{"compound": "RuAl2", "space_group": "Fddd", "system": "conduction electrons", "method": "HSE06 with spin–orbit coupling", "Seebeck coefficient α for a doping density of 1e+18/cm³ at 300 K [μV/K]": -610, "Seebeck coefficient α for a doping density of 1e+19/cm³ at 300 K [μV/K]": -412, "Seebeck coefficient α for a doping density of 1e+20/cm³ at 300 K [μV/K]": -223, "Seebeck coefficient α for a doping density of 1e+21/cm³ at 300 K [μV/K]": -86}
{"compound": "Cu2ZnGeTe2S2", "space_group": "C2", "system": "electrons", "method": "r2SCAN with spin–orbit coupling", "remark": "The undoped crystal's own electrons and holes change the coefficient by 10 μV/K or more up to 10¹⁸ per cm³ at 600 K and up to 10¹⁹ at 900 K, and the second set's often at heavier doping and lower temperature too. Those values hang on the gap, and on giving electrons and holes the same relaxation time. r2SCAN usually makes a gap too narrow. HSE06 gives these bands a gap of 0.93 eV", "Seebeck coefficient α for a doping density of 1e+18/cm³ at 300 K [μV/K]": -353, "Seebeck coefficient α for a doping density of 1e+19/cm³ at 300 K [μV/K]": -195, "Seebeck coefficient α for a doping density of 1e+20/cm³ at 300 K [μV/K]": -75, "Seebeck coefficient α for a doping density of 1e+21/cm³ at 300 K [μV/K]": -23}
{"compound": "sodium lutetium sulfide", "space_group": "R-3m", "system": "holes", "method": "r2SCAN with spin–orbit coupling", "Seebeck coefficient α for a doping density of 1e+18/cm³ at 300 K [μV/K]": 511, "Seebeck coefficient α for a doping density of 1e+19/cm³ at 300 K [μV/K]": 318, "Seebeck coefficient α for a doping density of 1e+20/cm³ at 300 K [μV/K]": 160, "Seebeck coefficient α for a doping density of 1e+21/cm³ at 300 K [μV/K]": 72}
{"compound": "InAl2N3", "space_group": "Cmc21", "system": "holes", "method": "HSE06 with spin–orbit coupling", "Seebeck coefficient α for a doping density of 1e+18/cm³ at 300 K [μV/K]": 638, "Seebeck coefficient α for a doping density of 1e+19/cm³ at 300 K [μV/K]": 444, "Seebeck coefficient α for a doping density of 1e+20/cm³ at 300 K [μV/K]": 274, "Seebeck coefficient α for a doping density of 1e+21/cm³ at 300 K [μV/K]": 150}
{"compound": "Tl3ScF6", "space_group": "Fm-3m", "system": "holes", "method": "HSE06 with spin–orbit coupling", "Seebeck coefficient α for a doping density of 1e+18/cm³ at 300 K [μV/K]": 678, "Seebeck coefficient α for a doping density of 1e+19/cm³ at 300 K [μV/K]": 480, "Seebeck coefficient α for a doping density of 1e+20/cm³ at 300 K [μV/K]": 286, "Seebeck coefficient α for a doping density of 1e+21/cm³ at 300 K [μV/K]": 116}
{"compound": "MgZnSi2As4", "space_group": "I-4", "system": "conduction electrons", "method": "r2SCAN with spin–orbit coupling", "Seebeck coefficient α for a doping density of 1e+18/cm³ at 300 K [μV/K]": -403, "Seebeck coefficient α for a doping density of 1e+19/cm³ at 300 K [μV/K]": -222, "Seebeck coefficient α for a doping density of 1e+20/cm³ at 300 K [μV/K]": -113, "Seebeck coefficient α for a doping density of 1e+21/cm³ at 300 K [μV/K]": -40}
{"compound": "Nb2Co2InSb", "space_group": "I-42d", "system": "holes", "method": "HSE06 with spin–orbit coupling", "Seebeck coefficient α for a doping density of 1e+18/cm³ at 300 K [μV/K]": 414, "Seebeck coefficient α for a doping density of 1e+19/cm³ at 300 K [μV/K]": 226, "Seebeck coefficient α for a doping density of 1e+20/cm³ at 300 K [μV/K]": 103, "Seebeck coefficient α for a doping density of 1e+21/cm³ at 300 K [μV/K]": 40}
{"compound": "ScAs3S6", "space_group": "P21/m", "system": "holes", "method": "HSE06 with spin–orbit coupling", "Seebeck coefficient α for a doping density of 1e+18/cm³ at 300 K [μV/K]": 569, "Seebeck coefficient α for a doping density of 1e+19/cm³ at 300 K [μV/K]": 372, "Seebeck coefficient α for a doping density of 1e+20/cm³ at 300 K [μV/K]": 178, "Seebeck coefficient α for a doping density of 1e+21/cm³ at 300 K [μV/K]": 15}